compound, symmetry, system, functional, remark, result, observed
ordered Ba0.75Ca0.25O, #65, -, PBEsol, -, Debye temperature from elastic constants 334.7 K, -
ordered Mg0.8Cd0.2S, #87, -, r2SCAN, -, E_f -1.47 eV per atom, -
TaOCl2, C2/m, -, r2SCAN, -, "bandgap (r2SCAN, SOC not included) 1.14 eV", -
ordered Ba0.5Sr0.5SeO3, #148, "neutral interstitial H atom (H_i), 30 atoms/cell", SOGGA11, "doubtful: differences from other cells or methods may come from unequal k-meshes, smearings or other settings", largest atomic spin magnetic moment 0.307 μ_B, -
fluorite calcium difluoride, -, calcium–fluorine divacancy (VCa–VF), r2SCAN, the host may rearrange around v_Ca–v_F(+1), (0/+) thermodynamic transition level above the valence band edge 0.17 eV, -
ordered Ba0.75Sr0.25O, #221, sheared by +1.5% between the [110] and [001] axes, PBEsol, -, E_strained − E_unstrained 0.529 meV/atom; shear stress τ 0.566 GPa, -
BaZrN2, #129, -, r2SCAN+rVV10, -, orientationally averaged effective hole mass (harmonic average) 0.533 m₀, -
Y5AuTe4, I4/m, (100) surface, r2SCAN, -, surface formation energy 0.72 J/m2, -
YCuOSe, #129, Cu-site vacancy (VCu), DD-RSH-CAM, -, (-/0) thermodynamic transition level above the valence band edge 0.04 eV; (-/0) thermodynamic transition level below the conduction band edge 2.97 eV, -
Zn2Sn3O8, #12, -, r2SCAN, -, energy separation ΔE to the next valence band 0.33 eV, -
CaCoPt2Si2, #65, -, r2SCAN, -, "plasma energy 5.90 eV; RMS Fermi velocity 7.96 ×10⁵ m/s; ρ_0 × λ 12.5 ×10⁻¹⁶ Ω m²; ω_p,min 3.60 eV; largest intraband plasma frequency 8.81 eV; product of resistivity and electron mean free path along the most favourable axis 6.21 ×10⁻¹⁶ Ω m²", -
cubic manganese hexafluorozirconate, #225, -, HSE06, -, cell volume per atom 17.6 A^3/atom, -
ordered GaTe0.25S0.75, #156, -1.5% equibiaxial strain in (0001), PET-MAD-S 1.6+D3(BJ) (machine-learned potential), -, cell volume per atom 22.9 A^3/atom, -
Tl2PbO2, #166, -, r2SCAN, -, computed min. direct gap 0.45 eV, -
Li2SrNpCl8, #10, -, r2SCAN+U, -, Np magnetic moment 2.86 μ_B, -
2D heterostructure PbO/BiITe, -, -, HSE06 with r2SCAN's spin-orbit shift, -, computed bandgap of PbO 3.56 eV, -
LaCu2In, Fm-3m, "(110) surface, ending in LaCu2In over LaCu2In", r2SCAN, -, vertical relaxation of surface lanthanum (negative towards the centre of the slab) 0.29 Å; vertical relaxation of surface copper (negative towards the centre of the slab) -0.18 Å; vertical relaxation of surface indium (negative towards the centre of the slab) -0.16 Å, -
Ga2O3, Pbcn, "(010) surface, 7.5 Å film", r2SCAN+D3(BJ)-ATM, -, surface formation energy 1.90 J/m2, -
In0.622Al0.378Sb, F-43m, random alloy, r2SCAN+rVV10, -, E_f -0.21 eV per atom, -
CaRu2Ga3, #191, -, r2SCAN, -, "plasma energy 3.72 eV; RMS Fermi velocity 4.50 ×10⁵ m/s; ρ_0 × λ 18.9 ×10⁻¹⁶ Ω m²; ω_p,min 2.58 eV; largest intraband plasma frequency 5.32 eV; product of resistivity and electron mean free path along the most favourable axis 9.43 ×10⁻¹⁶ Ω m²", -
CuGaSnSe4 (100) surface, #82, -, r2SCAN, -, surface formation energy 0.42 J/m2, -
La3Ni, Pnma, -, HSE06, -, E_f -0.18 eV per atom, formation enthalpy -52.1 kJ/mol
CrP4O12, #4, -, r2SCAN+U, -, Cr magnetic moment 1.85 μ_B, -
LiNbO2, P63/mmc, at 300 K, r2SCAN, -, frequency at 50% cumulative lattice thermal conductivity 184 cm⁻¹; frequency at 90% cumulative lattice thermal conductivity 307 cm⁻¹, -